1. Mg3PdAg2 (space group P-3m1): r²SCAN CIE L* 85, a* 7, CIELAB yellow-blue coordinate b* -3, CIE 1976 a,b chroma 7
2. tetragonal Ca-Hf-Pt compound CaHfPt2 (space group No. 123): r²SCAN CIE L* 77, a* 3, CIELAB yellow-blue coordinate b* 15, CIE 1976 a,b chroma 16
3. tetragonal Sr-Sc-Pd compound SrScPd (space group No. 129): r²SCAN CIE L* 78, a* 3, CIELAB yellow-blue coordinate b* 16, CIE 1976 a,b chroma 16
4. Ti2MnGe2 (space group P4/mbm): r²SCAN CIE L* 75, a* -1, CIELAB yellow-blue coordinate b* 3, CIE 1976 a,b chroma 3
5. trigonal Pa2AsN2 (space group No. 164): r²SCAN CIE L* 73, a* -3, CIELAB yellow-blue coordinate b* 3, CIE 1976 a,b chroma 4
6. orthorhombic Nb-Ga-Al compound NbGaAl (space group No. 63): r²SCAN CIE L* 74, a* 1, CIELAB yellow-blue coordinate b* 2, CIE 1976 a,b chroma 2
7. BaNi2Al5 (space group Immm): r²SCAN CIE L* 75, a* -3, CIELAB yellow-blue coordinate b* 2, CIE 1976 a,b chroma 3
8. tetragonal La-Pt-Zn-Al compound La2Pt4Zn3Al (space group No. 115): r²SCAN CIE L* 76, a* 8, CIELAB yellow-blue coordinate b* 2, CIE 1976 a,b chroma 9
9. monoclinic dimolybdenum phosphide (Mo2P) (space group No. 11): r²SCAN CIE L* 81, a* 0.00, CIELAB yellow-blue coordinate b* 1, CIE 1976 a,b chroma 1
10. hexagonal Co-Ga compound Co3Ga (space group No. 194): r²SCAN CIE L* 84, a* -1, CIELAB yellow-blue coordinate b* 7, CIE 1976 a,b chroma 7
11. monoclinic Mg-Pd-Au compound Mg4Pd3Au2 (space group No. 12): r²SCAN CIE L* 83, a* 5, CIELAB yellow-blue coordinate b* 9, CIE 1976 a,b chroma 11
12. tetragonal calcium iridium platinum germanide (CaIrPtGe2) (space group No. 119): r²SCAN CIE L* 75, a* 3, CIELAB yellow-blue coordinate b* 6, CIE 1976 a,b chroma 6
13. monoclinic barium palladium phosphide (Ba2PdP) (space group No. 11): r²SCAN+rVV10 CIE L* 66, a* 5, CIELAB yellow-blue coordinate b* -1, CIE 1976 a,b chroma 5
14. tetragonal YSbS (space group No. 129): r²SCAN CIE L* 69, a* 4, CIELAB yellow-blue coordinate b* -2, CIE 1976 a,b chroma 4
15. monoclinic calcium silver zinc nitride (Ca2AgZnN) (space group No. 11): r²SCAN CIE L* 74, a* -2, CIELAB yellow-blue coordinate b* 7, CIE 1976 a,b chroma 7
16. tetragonal Sr2FeO3S (space group No. 129): r²SCAN CIE L* 57, a* 7, CIELAB yellow-blue coordinate b* 0.00, CIE 1976 a,b chroma 7
17. trigonal Mg-Zn-In compound Mg10ZnIn6 (space group No. 162): r²SCAN CIE L* 93, a* 1, CIELAB yellow-blue coordinate b* 0.00, CIE 1976 a,b chroma 1
18. TmCu2Si2 (space group I4/mmm): r²SCAN CIE L* 75, a* 6, CIELAB yellow-blue coordinate b* 2, CIE 1976 a,b chroma 7
19. tetragonal terbium magnesium germanide (Tb2MgGe2) (space group No. 127): r²SCAN CIE L* 75, a* -1, CIELAB yellow-blue coordinate b* 1, CIE 1976 a,b chroma 2
20. tetragonal La-Ni-Pd-Sn compound La2NiPd3Sn4 (space group No. 115): r²SCAN CIE L* 76, a* 1, CIELAB yellow-blue coordinate b* 14, CIE 1976 a,b chroma 14
21. monoclinic rhodium gold antimonide (RhAuSb4) (space group No. 14): r²SCAN CIE L* 82, a* 0.00, CIELAB yellow-blue coordinate b* 2, CIE 1976 a,b chroma 2
22. orthorhombic Sc-Rh-Cu compound Sc6Rh5Cu (space group No. 71): r²SCAN CIE L* 73, a* 6, CIELAB yellow-blue coordinate b* 19, CIE 1976 a,b chroma 20
23. rhombohedral Ca-Ag-In compound CaAg4In2 (space group No. 166): r²SCAN CIE L* 90, a* -2, CIELAB yellow-blue coordinate b* 19, CIE 1976 a,b chroma 19
24. monoclinic Ga-Al compound Ga5Al2 (space group No. 15): r²SCAN CIE L* 93, a* 0.00, CIELAB yellow-blue coordinate b* -2, CIE 1976 a,b chroma 2